compound  space group  system  method  remark  result
Pb₄O(BO₃)(PO₄)  P2₁/c, no. 14  Cl-for-O substitution, site 4e at 0.21 0.72 0.16  r²SCAN with HSE06 band edges  further charges may be stable  ε(+1/−1) − Ev 2.83 eV; Ec − ε(+1/−1) 1.08 eV
FeNi3Al4  P4/mmm  +1.2% biaxial strain in the (100) plane  PET-OMAD-S (machine-learned potential)  -  volume 11.7 Å³/atom
ordered Ga₀.₇₅Al₀.₂₅P₀.₂₅Sb₀.₇₅  Cm, no. 8  -1% biaxial strain in the (010) plane  PET-OMat-S (machine-learned potential)  -  volume 27.1 Å³/atom
NpIClF  R3m, no. 160  -  HSE06  -  computed band gap 3.51 eV
Ca2V2O7  C2/m  interstitial H  DD-RSH-CAM  -  ε(+1/0) − Ev 3.36 eV; Ec − ε(+1/0) 3.37 eV
MnRhAu₂  P4/mmm, no. 123  -  r²SCAN  -  computed SOC-corrected band gap 0.00 eV
BaCuO2Cl  Cmcm  -  r²SCAN with spin–orbit coupling  -  valence-band spin-splitting energy 0.00 meV; valence-band spin-splitting constant 0.00 eV Å; spin splitting ΔCB 0.00 meV; spin-splitting coefficient αCB 0.00 eV Å
Sc₂RuGa₃  R-3m, no. 166  -  r²SCAN  -  Sc 3d orbital occupancy per atom 1.8; mean energy of the filled scandium 3d states measured from the Fermi level -1.89 eV; Ru 4d orbital occupancy per atom 7.5; mean energy of the filled ruthenium 4d states measured from the Fermi level -2.39 eV; Ga 4s orbital occupancy per atom 1.0; mean energy of the filled gallium 4s states measured from the Fermi level -7.21 eV
ordered AgIn₀.₅Al₀.₅Se₂  I-4, no. 82  -  r²SCAN+rVV10  -  rms atomic displacement of silver per Cartesian direction at 0 K 0.057 angstrom; rms atomic displacement of indium per Cartesian direction at 0 K 0.044 angstrom; rms atomic displacement of aluminum per Cartesian direction at 0 K 0.054 angstrom; rms atomic displacement of selenium per Cartesian direction at 0 K 0.047 angstrom
Nb₂Ga₅  P4/mbm, no. 127  -  r²SCAN  -  first-neighbor distance r(Ga–Ga) 2.75 angstrom; shortest Nb–Ga bond length 2.75 angstrom
PtTeCl2  P-1  -  r²SCAN+rVV10  -  shortest Pt–Cl bond length 2.43 angstrom; shortest Te–Cl bond length 2.50 angstrom
GdVO₄  I4₁/a, no. 88  -  r²SCAN and HSE06  -  high-frequency dielectric constant 4.40; ε0 − ε∞ 11.4; real part of the refractive index 2.10; birefringence δ 0.080; below-gap reflectance 0.126; electronic polarizability volume 9.27 Å³ per formula unit